Computed values

[r2SCAN] Ca2PtGe (P21/m): elastic constant (C46) = -0.7 GPa